## ScAg₂Zn₉ in #166
DFT-r2SCAN results
real part of the dielectric constant at a wavelength of 633 nm: 3.7
imaginary permittivity ε″ at 633 nm: 28

## La4RhPtBr2 in P2/m
r2SCAN+rVV10 results
real part of the dielectric constant at a wavelength of 633 nm: 2.1
imaginary permittivity ε″ at 633 nm: 6.4

## CaY₆Te₈ in #225
r2SCAN+rVV10 results
real part of the dielectric constant at a wavelength of 633 nm: 3.0
imaginary permittivity ε″ at 633 nm: 1.5

## Ba₂Mg₆ZnAl in #166
DFT-r2SCAN results
real part of the dielectric constant at a wavelength of 633 nm: -11
imaginary permittivity ε″ at 633 nm: 24

## Y3Pd8Cu in R3m
DFT-r2SCAN results
real part of the dielectric constant at a wavelength of 633 nm: 1.1
imaginary permittivity ε″ at 633 nm: 22

## Pd₂Pt₅Ga in #55
DFT-r2SCAN results
real part of the dielectric constant at a wavelength of 633 nm: -17
imaginary permittivity ε″ at 633 nm: 24

## PrCuGa₃ in #107
DFT-r2SCAN results
real part of the dielectric constant at a wavelength of 633 nm: -1.1
imaginary permittivity ε″ at 633 nm: 32

## NiCuZn₆ in #139
DFT-r2SCAN results
real part of the dielectric constant at a wavelength of 633 nm: -1.8
imaginary permittivity ε″ at 633 nm: 22

## WRhPt₃ in #15
DFT-r2SCAN results
real part of the dielectric constant at a wavelength of 633 nm: 1.9
imaginary permittivity ε″ at 633 nm: 49

## CaSc₃Pt₄ in #123
DFT-r2SCAN results
real part of the dielectric constant at a wavelength of 633 nm: -7.5
imaginary permittivity ε″ at 633 nm: 8.9

## Hf₂GeSb in #160
DFT-r2SCAN results
real part of the dielectric constant at a wavelength of 633 nm: 9.3
imaginary permittivity ε″ at 633 nm: 18

## Cu₄ZnS₄ in #121
DFT-r2SCAN results
real part of the dielectric constant at a wavelength of 633 nm: 1.5
imaginary permittivity ε″ at 633 nm: 0.31

## Hf₂Ir₂Au in #127
DFT-r2SCAN results
real part of the dielectric constant at a wavelength of 633 nm: 1.5
imaginary permittivity ε″ at 633 nm: 19

## V₄CN in #14
DFT-r2SCAN results
real part of the dielectric constant at a wavelength of 633 nm: 4.8
imaginary permittivity ε″ at 633 nm: 26

## CaZn₄Ga₃ in #123
DFT-r2SCAN results
real part of the dielectric constant at a wavelength of 633 nm: -0.52
imaginary permittivity ε″ at 633 nm: 12

## ScHf₄S₈ in #166
DFT-r2SCAN results
real part of the dielectric constant at a wavelength of 633 nm: 2.6
imaginary permittivity ε″ at 633 nm: 2.1

## Y₄Ni₂Zn₃ in #10
DFT-r2SCAN results
real part of the dielectric constant at a wavelength of 633 nm: -3.2
imaginary permittivity ε″ at 633 nm: 16

## Sc₃Ge₅ in #43
DFT-r2SCAN results
real part of the dielectric constant at a wavelength of 633 nm: 2.8
imaginary permittivity ε″ at 633 nm: 25

## ZrFeRu₂C in #123
DFT-r2SCAN results
real part of the dielectric constant at a wavelength of 633 nm: 19
imaginary permittivity ε″ at 633 nm: 27

## Li₂BaMg₂Ge₂ in #166
DFT-r2SCAN results
real part of the dielectric constant at a wavelength of 633 nm: 14
imaginary permittivity ε″ at 633 nm: 16

## Co₄Ni₅ in #139
DFT-r2SCAN results
real part of the dielectric constant at a wavelength of 633 nm: -12
imaginary permittivity ε″ at 633 nm: 22

## PdPt₃Te₈ in #12
r2SCAN+rVV10 results
real part of the dielectric constant at a wavelength of 633 nm: -8.6
imaginary permittivity ε″ at 633 nm: 30

## Ba₃IrC₄ in #12
DFT-r2SCAN results
real part of the dielectric constant at a wavelength of 633 nm: 9.7
imaginary permittivity ε″ at 633 nm: 11

## Sc₅IrPt₂ in #55
DFT-r2SCAN results
real part of the dielectric constant at a wavelength of 633 nm: -0.62
imaginary permittivity ε″ at 633 nm: 17